| compound | symmetry | case | method | remark | result |
|---|---|---|---|---|---|
| Sc11Ni4Al9 | #65 | - | DFT-r2SCAN | - | Vzz at the Ni nucleus 5.59 ×10²¹ V/m²; η of the EFG at Ni 0.76; magnitude of e²qQ/h at the Ni site 21.9 MHz; position of the highest-frequency peak in the nickel NQR spectrum 12.0 MHz |
| Hg2PuCl8 | P-1 | - | r²SCAN+rVV10 | - | me* 20.00 m0 |
| La4SbO4Cl | #65 | - | DFT-r2SCAN | - | computed direct band gap 2.38 eV |
| ZnSiN2 | #166 | - | RPA@r²SCAN | - | formation energy 0.35 eV atom⁻¹ |
| CrRh3 | #187 | - | HSE03 | - | density of states within about 0.2 eV of the Fermi energy 0.764 states/eV per atom; average Fermi velocity 5.072 10⁵ m/s |
| tetragonal In2S3 | - | - | DFT-r2SCAN | - | me* 0.20 m0 |
| BaTiO3 | #15 | (001) face, slab thickness = 11.9 Å | TM | doubtful: it includes the strain energy of another functional's geometry | surface energy per unit area 0.63 J/m2 |
| Ba2HgS2Br2 | #12 | - | DFT-HSE06 | - | formation energy -1.81 eV atom⁻¹ |
| Zr3Ni4Bi2Sb2 | I-42m | - | DFT-r2SCAN | - | zirconium phonon band centre 178 cm-1; nickel phonon band centre 193 cm-1; bismuth phonon band centre 102 cm-1; antimony phonon band centre 145 cm-1 |
| Y4Zr3O12 | #1 | - | DFT-r2SCAN | - | barrier height for polarisation switching, upper bound 95.2 meV atom⁻¹; upper limit on the depth of the polar energy well 95.2 meV atom⁻¹; intrinsic coercive field Ec (upper bound) 48.2 MV/cm; energy of the nonpolar reference structure relative to the polar phase 95.2 meV atom⁻¹ |
| Co2RuBe3 | C2/m | double counting: fixed, bands: r2scan, kelvin: 600 | r²SCAN+DMFT at 600 K with a fixed double counting | - | magnetic-ion contribution to the states at the poorer edge of the DMFT gap (0 if there is no gap or a wide band sets it) 0.00 % |
| Mg6Se5S | #12 | - | diffusion Monte Carlo on cohesion (with LDA's fixed nodes) | - | DMC atomization energy per atom 3.61 eV atom⁻¹ |
| Au8In3Ga2 | C2/m | - | DFT-r2SCAN | - | per-atom electron population of the occupied Ga(4s) states 1.4; Ga 4s-band center vs. EF (occupied states) -6.65 eV; per-atom electron population of the occupied Ga(4p) states 2.3; Ga 4p-band center vs. EF (occupied states) -4.01 eV |
| Na3BP2 | #14 | Ni incorporated on the Na sublattice (Ni_Na), 4e (0.26, 0.71, 0.18), under optimal growth conditions for forming this defect | r²SCAN with HSE06 band edges | - | defect formation energy ΔHD,q (q = -3, EF = EV) 9.51 eV |
| In3Ga4Sn2 | P-1 | - | DFT-r2SCAN | - | In 5s PDOS at EF (states/eV/In atom) 0.11; In 5p PDOS at EF (states/eV/In atom) 0.29; Ga 4s PDOS at EF (states/eV/Ga atom) 0.079; Ga 4p PDOS at EF (states/eV/Ga atom) 0.24; Sn 5s PDOS at EF (states/eV/Sn atom) 0.081; Sn 5p PDOS at EF (states/eV/Sn atom) 0.33 |
| C14H8N2S2 | #14 | - | r²SCAN + spin-orbit coupling | - | hole-band spin splitting 0.00 meV; valence-band spin-splitting coefficient α 0.00 eV Å; conduction-band spin splitting 0.00 meV; CB spin-splitting coefficient α 0.00 eV Å |